First-principles data

## MgGa4As2S4 [I-42d, no. 122]
r2SCAN+rVV10 results
unit-cell volume: 972.8 Å³
number of atoms in the cell: 44

## CuIn2AsTe2 [Imm2, no. 44]
r2SCAN+rVV10 results
unit cell volume (12 atoms): 352.6 Å³
volume per atom: 29.38 Å³

## Ti3Ta2NbMo3Al3 [Cmm2, no. 35]
PET-OMAD-S (machine-learned potential) results
cell volume V: 385.3 Å³
number of formula units Z: 2
volume per atom: 16.06 Å³

## ZnVO3 [Cmcm, no. 63]
TM results
unit-cell volume (Z = 4): 283.6 Å³

## Ga3In2Bi5 [I-4m2, no. 119]
DFT (PBEsol) results
unit-cell volume: 683.4 Å³
number of formula units Z: 2

## Rb2AgP [Cmcm, no. 63]
DFT (PBEsol) results
volume of the conventional unit cell: 483.5 Å³
number of formula units Z: 4
volume per atom: 30.22 Å³

## Si3CGe2 [I-4m2]
r2SCAN+rVV10 results
unit cell volume: 203.7 Å³
number of formula units Z: 2

## Cs2ClBr [P4/mmm, no. 123]
TPSS results
unit cell volume: 192.9 Å³
number of formula units Z: 1
volume per atom: 48.23 Å³

## Zn2SO [P3m1, no. 156]
DFT (PBEsol) results
unit cell volume: 61.17 Å³
number of atoms in the cell: 4
volume per atom: 15.29 Å³

## Cu2NbO3 [P4/nmm]
DFT (r2SCAN) results
cell volume: 129.5 Å³
number of atoms in the cell: 12

## RbNaRe2O8 [C2/m, no. 12]
DFT (r2SCAN) results
volume of the conventional unit cell: 409.9 Å³
number of formula units Z: 2

## UO2(SeO3) [P2_1/m, no. 11]
r2SCAN+rVV10 results
conventional cell volume: 207.2 Å³
number of formula units Z: 2
volume per atom: 14.80 Å³